Ba₄Sr₃MgSn₄ (Pm) by DFT-PBEsol => conventional cell volume 450.8 Å³, number of atoms in the cell 12
Sb₂Se₃ (C2/m) by DFT (LDA) => conventional cell volume (Z = 4) 511.8 Å³
NaLiInGaS₄ (I4̄) by HSEsol => unit cell volume 365.8 Å³, number of formula units Z 2, volume per atom 22.86 Å³
LaAsTe (P4/nmm) by r²SCAN+rVV10 => volume of the conventional unit cell 169.3 Å³, number of atoms in the cell 6
In₈Ge₇O₂₄(CO₄) (Pm) by DFT-r2SCAN => unit cell volume (44 atoms) 549.1 Å³, volume per atom 12.48 Å³
VTiGe₄ (C2/m) by DFT-r2SCAN => unit cell volume 183.2 Å³, number of atoms in the cell 12
ordered Mg₀.₅Hg₀.₂₅Cd₀.₂₅Te (Pmn2₁) by r²SCAN+rVV10 => conventional cell volume 544.6 Å³, number of atoms in the cell 16
Ca2WO5 (Pna21) by r²SCAN+U => unit-cell volume (32 atoms) 406.7 Å³, volume per atom 12.71 Å³
Ca3AsClBr2 (P4/mmm) by MS2 => conventional cell volume 203.3 Å³, number of formula units Z 1
TiZrSe₄ (P6̄m2) by PBE+D3(BJ) => unit cell volume 136.7 Å³, number of formula units Z 1, volume per atom 22.78 Å³
Sn8TeO7 (Cm) by r²SCAN+rVV10 => conventional cell volume (32 atoms) 720.5 Å³
TiNiGe (Pnma) by DFT-PBEsol => unit cell volume (Z = 4) 162.1 Å³